Simulation summary

Task: estimate the HSE06 hybrid DFT result for Ca2Pd3Ga in R-3m, #166.
Answer: conventional cell volume (hexagonal axes) 342.8 Å³ and number of atoms in the cell 18

Task: estimate the SevenNet-l3i5 (machine-learned potential) result for NbNi3 in P6_3/mmc, #194.
Answer: conventional cell volume (Z = 2) 98.89 Å³